YCuAu4Zn2 [R-3m] | DFT (r2SCAN) | energy above hull 63 meV/atom | cohesive energy 3.50 eV/atom | states at Fermi level 0.37 per eV per atom | unenhanced Sommerfeld coefficient 6.96 mJ/(mol K²) | density 12.56 g/cm³ | formation energy with spin-orbit coupling -0.429 eV/atom
monoclinic Sr2In2Sn [C2/m, monoclinic] | DFT (r2SCAN) | energy above hull 98 meV/atom | cohesive energy 2.92 eV/atom | states at Fermi level 0.28 per eV per atom | unenhanced Sommerfeld coefficient 3.30 mJ/(mol K²) | density 5.18 g/cm³ | formation energy with spin-orbit coupling -0.597 eV/atom
tetragonal Hf2MoRu5B2 [P4/mbm, tetragonal] | DFT (r2SCAN) | energy above hull 0.0 meV/atom | cohesive energy 6.85 eV/atom | states at Fermi level 0.22 per eV per atom | unenhanced Sommerfeld coefficient 5.2 mJ/(mol K²) | density 12.08 g/cm³ | formation energy with spin-orbit coupling -0.627 eV/atom
tetragonal Sc2PdAu [P4/mmm, tetragonal] | DFT (r2SCAN) | energy above hull 10 meV/atom | cohesive energy 4.77 eV/atom | states at Fermi level 0.65 per eV per atom | unenhanced Sommerfeld coefficient 6.16 mJ/(mol K²) | density 8.76 g/cm³ | formation energy with spin-orbit coupling -0.895 eV/atom